Simulation summary

HSE gives a neutral H interstitial in Hf2S3 (R-3) (30-atom cell, S-rich) (remark: doubtful: it includes the strain energy of another functional's geometry) a defect formation energy of 0.4 eV.
r2SCAN + SOC gives orthorhombic palladium diselenide (Pbca) (remark: The undoped crystal's own electrons and holes change the coefficient by 10 μV/K or more up to 10²⁰ per cm³ at 300 K, up to 10²⁰ at 600 K and up to 10²⁰ at 900 K, and the second set's often at heavier doping and lower temperature too. Those values, of which some even have their sign reversed, hang on the overlap, and on giving electrons and holes the same relaxation time. r2SCAN can close a real gap. HSE06 gives these bands a gap of 0.57 eV) an intrinsic σ/τ at 300 K of 2.9 ×10¹⁸ per Ω m s, an intrinsic σ/τ at 600 K of 7.0 ×10¹⁸ per Ω m s and an intrinsic σ/τ at 900 K of 12 ×10¹⁸ per Ω m s.